Calculated properties

According to r2SCAN, the yttrium palladium germanide YPd₃Ge₂ (space group #12) has an energy above the ground-state hull of 0.0 meV per atom, a cohesive energy per atom of 4.84 eV atom⁻¹, a N(E_F) of 0.45 per eV per atom, a Sommerfeld constant without mass enhancement of 6.42 mJ/(mol K²) and a density of 8.74 g/cm^3.
According to r²SCAN+rVV10, the barium indium oxide Ba₁₂In₃O₄ (space group #204) has an energy above the ground-state hull of 20 meV per atom, a cohesive energy per atom of 3.84 eV atom⁻¹, a N(E_F) of 0.55 per eV per atom, a Sommerfeld constant without mass enhancement of 24.7 mJ/(mol K²) and a density of 5.19 g/cm^3.